When Al3CuLa (I4mm, No. 107) is calculated with r2SCAN meta-GGA, the volume of the unit cell is 195.6 Å³, the number of formula units Z is 2 and the volume per atom is 19.56 Å³.
We ran CHGNet 0.3.0 (machine-learned potential) on Si2N2O (Cmc21) and found that its cell volume is 243.5 Å³ and its number of formula units Z is 4.
When Co5Pd (P-3m1) is calculated with EAM (force field), the unit cell volume (Z = 2) is 142.7 Å³.
We ran r2SCAN meta-GGA on Na11Li2Bi (P4/mmm) and found that its cell volume (Z = 1) is 475.0 Å³.